Calculated properties

| compound | symmetry | theory | result |
|---|---|---|---|
| monoclinic HfCu2O4 | #14 | r2SCAN | unit cell volume 624.4 Å³; number of formula units Z 8 |
| monoclinic AuIr2Ca8 | #8 | r2SCAN | unit cell volume 649.0 Å³; number of formula units Z 2 |
| CsCrO2 | Pna21 | r²SCAN+U | unit cell volume 297.8 Å³; number of formula units Z 4; volume per atom 18.61 Å³ |
| Ti3Mo2Ni | P4/mmm | LDA | unit cell volume (6 atoms) 85.29 Å³; volume per atom 14.21 Å³ |
| Ni3P2 | P-4m2 | PET-OMat-S (machine-learned potential) | unit cell volume 61.19 Å³; number of atoms in the cell 5 |
| orthorhombic Pb4S3Te | #38 | r2SCAN | unit cell volume 463.1 Å³; number of formula units Z 2 |
| orthorhombic FeMnKSe3 | #20 | r2SCAN | unit cell volume 650.9 Å³; number of atoms in the cell 24 |
| orthorhombic Al4Co | #65 | r2SCAN | unit cell volume 149.3 Å³; number of atoms in the cell 10 |
| FePd2Cu5 | Pbam | r2SCAN | unit cell volume 200.6 Å³; number of formula units Z 2 |
| LiCuGa2O4 | P-6m2 | MACE-MPA-0 (machine-learned potential) | unit cell volume (8 atoms) 90.69 Å³ |
| tetragonal Cd2SSe | #141 | MACE-MPA-0 (machine-learned potential) | unit cell volume 356.3 Å³; number of atoms in the cell 16 |
| tetragonal Ga2SbP | #115 | r2SCAN | unit cell volume 97.19 Å³; number of formula units Z 1; volume per atom 24.30 Å³ |